Task: estimate the r²SCAN result for orthorhombic DyCoC2 (Amm2, #38).
Answer: critical temperature Tc (Coulomb pseudopotential μ* = 0.10, 4f moments excluded) 0.00 K and critical temperature Tc (Coulomb pseudopotential μ* = 0.16, 4f moments excluded) 0.00 K

Task: estimate the r2SCAN+rVV10 result for AlGaAs2(100) [zincblende (110)] on top of CdSnP2(110).
Answer: work of separation 1.83 J/m^2, shortest cross-interface distance d_min 2.34 Å and dipole-induced energy shift at the interface -0.03 eV

Q: What does LDA give for tetragonal BaCa2SnO (P4/mmm, #123) (remark: doubtful: it includes the strain energy of another functional's geometry)?
A: The heat of formation is -1.74 eV/atom.

Q: What does r²SCAN give for YZrGa (I4/mmm)?
A: The local magnetic moment on Y is 0.08 Bohr magnetons and the local magnetic moment on Zr is -0.14 Bohr magnetons.

Task: estimate the r2SCANh result for monoclinic Mg3Si2GeP6 (C2, #5).
Answer: calculated smallest direct gap 1.384 eV

Q: What does r²SCAN give for WFePt6 (C2/m)?
A: The W 5d contribution to N(EF) in states per eV per W atom is 0.88, the Fe 3d contribution to N(EF) in states per eV per Fe atom is 0.70 and the Pt 5d contribution to N(EF) in states per eV per Pt atom is 0.44.

Q: What does r²SCAN give for hexagonal RbV3O6(SeO3)2 (P63, #173)?
A: The G-modulus is 22.4 GPa, the Young's modulus (Y) is 56.9 GPa, the Poisson coefficient is 0.27, the volumetric mass density is 3.88 g cm⁻³, the hydrostatic bulk modulus is 35.1 GPa and the Ranganathan–Ostoja-Starzewski anisotropy index is 0.70.

Q: What does GW (G₀W₀@r2SCAN) give for monoclinic ordered Bi2Se0.5S2.5 (C2/m, #12)?
A: The calculated band gap is 1.01 eV.

Task: estimate the r2SCAN with hybrid band edges result for a-Ta0.7Si0.3O1.71N0.43 on 4H-SiC (remark: a learned potential made the glass).
Answer: valence band offset ΔEv (positive if lower in Ta0.7Si0.3O1.71N0.43) 1.577 eV

Task: estimate the r²SCAN result for CaCuAgGe2 (I-4m2).
Answer: Ca 3d contribution to N(EF) in states per eV per Ca atom 0.22, Cu 3d contribution to N(EF) in states per eV per Cu atom 0.13, Ag 4d contribution to N(EF) in states per eV per Ag atom 0.083, Ge 4s contribution to N(EF) in states per eV per Ge atom 0.037 and Ge 4p contribution to N(EF) in states per eV per Ge atom 0.40

Q: What does HSE06 give for CuCl(110) deposited on SiGe(110), coincidence cell 2 (remark: this method missed its lab check)?
A: The valence band offset ΔEv (positive if lower in SiGe) is -0.52 eV and the conduction band offset ΔEc (positive if lower in SiGe) is 0.81 eV.

Q: What does r2SCAN+rVV10 with HSE06 band edges give for Te on Se's site in skippenite (Bi2TeSe2) (R-3m) (in the growth that favours it most)?
A: The formation energy ΔEf with the Fermi level at the center of the bandgap is 0.06 eV.

Task: estimate the r2SCAN+rVV10 result for W(100)/1L-SnS2 (remark: the sheet didn't stay whole).
Answer: unrelaxed W_sep 8.34 J/m^2, interlayer distance 1.39 Å, contact work function 4.19 eV and E_vac(with sheet) − E_vac(without sheet) 1.64 eV

Q: What does r²SCAN give for hexagonal BaPdPtAu3 (P-6m2, #187)?
A: The C11 is 147 GPa, the C12 is 81.9 GPa, the C13 is 91.6 GPa, the C33 is 214 GPa and the C44 is 47.6 GPa.

Task: estimate the r²SCAN result for monoclinic ordered Ba0.5Sr0.5Hf0.5Zr0.5O3 (P21, #4).
Answer: Ba RMS displacement per axis at 0 K 0.036 Å, Sr RMS displacement per axis at 0 K 0.045 Å, Hf RMS displacement per axis at 0 K 0.027 Å, Zr RMS displacement per axis at 0 K 0.031 Å and O RMS displacement per axis at 0 K 0.062 Å

Q: What does a fit to the RPA's screening (on r2SCAN's bands) give for monoclinic As2TeSe2 (P21/c, #14)?
A: The screening parameter is 1.16 Å⁻¹.

Task: estimate the HSE06 result for trigonal MgSi7C7 (P3m1, #156).
Answer: hole Fermi surface complexity factor (HSE06) 4.8, HSE06 hole effective mass along the lightest direction 0.39 m0, HSE06 hole effective mass along the heaviest direction 4.34 m0, smallest HSE06-calculated vertical energy distance from the hole band to the next band near the VB edge 0.59 eV, assured Nv*K* for holes (HSE06) 4.8 and assured HSE06 hole DOS effective mass 2.84 m0

Task: estimate the PBEsol result for monoclinic ordered In0.5Ga0.25Al0.25P (Pm, #6) (-3% [010] uniaxial strain).
Answer: lowest optical phonon frequency at Γ (imaginary shown as negative) 48.60 cm⁻¹

Q: What does r2SCAN+rVV10 shifted to the HSE06 gap give for cubic Rb3HSe (Pm-3m, #221)?
A: The energy at which direct absorption first reaches 10 per micrometre is 4.05 eV, the α_direct at λ = 589 nm is 0.00 per μm and the photovoltaic efficiency limit of a 0.5 μm film from direct optical transitions is 1.5 %.

Task: estimate the r²SCAN result for trigonal barium magnesium tantalum oxide (P-3m1, #164) (calculated at 600 K).
Answer: frequency below which phonons contribute 50% of κL 72 cm⁻¹ and frequency below which phonons contribute 90% of κL 324 cm⁻¹

Task: estimate the HSE06 result for As on the W site in glassy WO3 (mean value for the sites sampled) (remark: this method failed its lab check; a learned potential made the glass).
Answer: effective Hubbard correlation energy U of the defect in the -2 charge state -1.50 eV

Task: estimate the HSE06 result for the orthorhombic In2SiF6(001) surface (Fmmm, #69) (In-terminated, with 2 F beneath, from the bulk band edges).
Answer: surface IP 5.50 eV

Task: estimate the r2SCAN+rVV10 result for tetragonal Cs3In2I7 (I4/mmm, #139).
Answer: In 5s contribution to N(EF) in states per eV per In atom 0.38, In 5p contribution to N(EF) in states per eV per In atom 0.092 and I 5p contribution to N(EF) in states per eV per I atom 0.11

Q: What does r2SCAN+rVV10 give for TlYGeCl6 (P312)?
A: The E_above_hull is 53 meV per atom, the E_coh is 3.84 eV/atom, the volumetric mass density is 3.51 g cm⁻³ and the formation energy E_f calculated with spin–orbit coupling (SOC) is -1.744 eV/atom.

Task: estimate the r2SCAN+U result for monoclinic AgCoF5 (C2/c, #15).
Answer: heat of formation -1.79 eV/atom

Q: What does HSE06 give for tetragonal AgAlSnS4 (I-4, #82) (+1.6% biaxial strain in (001), no Poisson relaxation)?
A: The calculated smallest direct gap is 2.865 eV.

Q: What does r2SCAN+U+rVV10 shifted to the HSE06 gap give for monoclinic KCoVCl6 (C2, #5)?
A: The refractive index at 18° from [001] at a wavelength of 589 nm is 1.76, the refractive index for 589 nm light polarised at an angle of 19° to the a-axis is 1.80 and the n (E ∥ b, λ = 589 nm) is 1.81.

Task: estimate the r²SCAN result for monoclinic TaNb4Se2S2 (C2/m, #12).
Answer: ε2 at 0.5 eV excluding the intraband (Drude) term 71, ε2 at 0.75 eV excluding the intraband (Drude) term 50, ε2 at 1 eV excluding the intraband (Drude) term 35, ε2 at 1.25 eV excluding the intraband (Drude) term 23, ε2 at 1.5 eV excluding the intraband (Drude) term 18 and ε2 at 2 eV excluding the intraband (Drude) term 20

Task: estimate the r2SCAN + SOC result for electrons in Bi3AsS3 (P21/m) (remark: The undoped crystal's own electrons and holes change the coefficient by 10 μV/K or more up to 10¹⁹ per cm³ at 300 K, up to 10¹⁹ at 600 K and up to 10²⁰ at 900 K, and the second set's often at heavier doping and lower temperature too. Those values, of which some even have their sign reversed, hang on the gap, and on giving electrons and holes the same relaxation time. r2SCAN usually makes a gap too narrow. HSE06 gives these bands a gap of 0.05 eV).
Answer: (S²σ/τ)_max at T = 300 K subject to abs(S) ≥ 100 μV/K 2.9 ×10¹⁰ W/(m K² s) and (S²σ/τ)_max at T = 600 K subject to abs(S) ≥ 100 μV/K 26 ×10¹⁰ W/(m K² s)

Q: What does r²SCAN give for Y3Ni4 (Immm)?
A: The K0 is 91 GPa.

Q: What does r²SCAN give for tetragonal Ba2La2Cu2Ti2O11 (P4/mmm, #123)?
A: The net magnetic moment μ is 0.00 μ_B/atom.

Q: What does r²SCAN give for monoclinic Zr8FeGa2 (C2/m, #12)?
A: The heat of formation is -0.19 eV/atom.